DFT results

- MnCaSe2 (R-3m): DFT (PBEsol) (remark: not the ground state) conventional cell volume (hexagonal axes, 12 atoms) 264.7 Å³, volume per atom 22.06 Å³
- monoclinic Be4Ga2Ge3SiN10 (P2_1, monoclinic): r2SCANh conventional cell volume (40 atoms) 375.2 Å³
- C6H4N2O5 (P212121): r2SCAN+rVV10 conventional cell volume (68 atoms) 669.8 Å³
- monoclinic RbOs(PO4)2 (C2/m, monoclinic): r2SCAN meta-GGA conventional cell volume 354.7 Å³, number of formula units Z 2, volume per atom 14.78 Å³
- tetragonal KSrNb2O6 (P4/mmm, tetragonal): optB88-vdW+U conventional cell volume 131.0 Å³, number of formula units Z 1
- orthorhombic AuAl5Si4 (Pmm2, orthorhombic): r2SCAN meta-GGA conventional cell volume (Z = 8) 1474 Å³
- Mo2N (R-3m): DFT (PBE) conventional cell volume (hexagonal axes) 109.6 Å³, number of formula units Z 3
- anatase-type ZrO2: rigid-ion Morse (force field) conventional cell volume (12 atoms) 171.0 Å³
- tetragonal Ag2MnGeS4 (I-4, tetragonal): r2SCAN meta-GGA conventional cell volume (Z = 2) 353.3 Å³, volume per atom 22.08 Å³
- monoclinic ordered Ta0.25Nb0.75P (Cm, monoclinic): HSE06 hybrid DFT conventional cell volume (16 atoms) 250.2 Å³, volume per atom 15.64 Å³
- orthorhombic W3Cr (Cmmm, orthorhombic): HISS conventional cell volume 117.9 Å³, number of atoms in the cell 8, volume per atom 14.73 Å³
- monoclinic ScZrTe4 (P2/m, monoclinic): r2SCAN+rVV10 conventional cell volume (Z = 1) 183.3 Å³
- orthorhombic Y3NbN4 (Cmmm, orthorhombic): HSE06 hybrid DFT conventional cell volume (16 atoms) 210.1 Å³
- Y2CaS4 (Fd-3m): DFT (PBE) conventional cell volume 1523 Å³, number of formula units Z 8
- tetragonal In4AlSb5 (I-4, tetragonal): PET-OMat-S (machine-learned potential) conventional cell volume 703.2 Å³, number of formula units Z 2
- hexagonal NaSnAs (P6_3mc, hexagonal): r2SCAN+rVV10 conventional cell volume (Z = 2) 160.7 Å³
- LiF (Fm-3m): DFT-LDA conventional cell volume (Z = 4) 59.76 Å³
- 2H delafossite CuInO2: DFT (PBEsol) conventional cell volume (8 atoms) 108.4 Å³
- orthorhombic Lu2Fe8Si (Amm2, orthorhombic): DFT (PBE) conventional cell volume 315.0 Å³, number of atoms in the cell 22
- orthorhombic CuPdAsSe2 (Cmc2_1, orthorhombic): r2SCAN meta-GGA conventional cell volume 392.6 Å³, number of atoms in the cell 20, volume per atom 19.63 Å³
- tetragonal CrFe7 (I4/mmm, tetragonal): r2SCAN meta-GGA conventional cell volume 188.2 Å³, number of formula units Z 2, volume per atom 11.76 Å³
- rhombohedral Au3VSSe3 (R3m, rhombohedral): HSE06 hybrid DFT conventional cell volume (hexagonal axes, Z = 3) 649.5 Å³
- rhombohedral In3Se4 (R-3m, rhombohedral): r2SCAN meta-GGA conventional cell volume (hexagonal axes, Z = 3) 548.3 Å³
- orthorhombic Al5N2Sb3 (Imm2, orthorhombic): r2SCAN meta-GGA conventional cell volume (20 atoms) 393.0 Å³